r²SCAN+rVV10 predicts that a-Zn–Ga–Ge–O (28.9 at.% Zn, 8.9 at.% Ga, 6.7 at.% Ge and 55.6 at.% O) (remark: a learned potential made the glass; this method failed its lab check; its conductivities tend to be low) has a κ$_{AF}$ at room temperature of 0.762 W m-1 K-1 and a thermal diffusivity coefficient at room temperature of 0.290 mm²/s.
r²SCAN+rVV10 predicts that a-Si–Ca–Zr–O (21.7 at.% Si, 12.4 at.% Ca, 3.4 at.% Zr and 62.5 at.% O) (remark: a learned potential made the glass; this method failed its lab check; its conductivities tend to be low) has a κ$_{AF}$ at room temperature of 0.802 W m-1 K-1 and a thermal diffusivity coefficient at room temperature of 0.394 mm²/s.
r²SCAN+rVV10 gives a-Ta–Ti–O (15.7 at.% Ta, 15.1 at.% Ti and 69.3 at.% O) (remark: a learned potential made the glass; this method failed its lab check; its conductivities tend to be low) a κ$_{AF}$ at room temperature of 0.806 W m-1 K-1 and a thermal diffusivity coefficient at room temperature of 0.337 mm²/s.
r²SCAN+rVV10 predicts that a-BCN (atomic ratio B:C:N = 26:65:9, density 2.812 g/cm³) (remark: a learned potential made the glass; this method failed its lab check; its conductivities tend to be low) has a κ$_{AF}$ at room temperature of 2.05 W m-1 K-1 and a thermal diffusivity coefficient at room temperature of 0.921 mm²/s.